First-principles data

compound, symmetry, method, remark, result
BeHg₃S₂Se₂, Fmm2, HSE06, -, volume of the unit cell (32 atoms) 767.3 Å³; volume per atom 23.98 Å³
Mg2TiCrO6, P4/mmm, PBE, -, volume of the unit cell (Z = 1) 108.1 Å³
ZrW2, Fd-3m, revPBE, -, unit cell volume 453.2 Å³; number of atoms in the cell 24
BaCu₂O₂, I4₁/amd, rigid-ion Morse (force field), doubtful: it relaxed to a cell whose proportions differ from the given one's by over 8%, conventional cell volume (20 atoms) 320.9 Å³